First-principles data

monoclinic AgZnVO4 (space group Pc) / PBEsol, from the elastic constants / longitudinal sound speed of a polycrystal 3.80 km/s / shear sound speed of a polycrystal 1.72 km/s / Debye temperature from the elastic constants 231 K
orthorhombic CsRbYF5 (space group C2221) / r²SCAN, from the elastic constants / longitudinal sound speed of a polycrystal 3.62 km/s / shear sound speed of a polycrystal 1.84 km/s / Debye temperature from the elastic constants 224 K
BaLaTl2 (space group Fm-3m) / r²SCAN+rVV10, from the elastic constants / longitudinal sound speed of a polycrystal 2.71 km/s / shear sound speed of a polycrystal 1.39 km/s / Debye temperature from the elastic constants 140 K
Tm3ScNi8Sn4 (space group Pm-3m) / r²SCAN, from the elastic constants / longitudinal sound speed of a polycrystal 4.49 km/s / shear sound speed of a polycrystal 2.24 km/s / Debye temperature from the elastic constants 298 K